* monoclinic PbInSnBr₅ in C2/c, monoclinic: r²SCAN+rVV10 tin electric field gradient (Vzz) -7.97 ×10²¹ V/m², electric field gradient asymmetry η at the tin nucleus 0.27
* rhombohedral ordered W₀.₈₇₅Mo₀.₁₂₅ in R3̄m, rhombohedral, dilute-limit Co incorporation: r2SCAN dilute heat of solution of Co 0.93 eV, heat of solution of cobalt at its solubility limit 0.93 eV, Co solute misfit volume ΔV -3.5 Å^3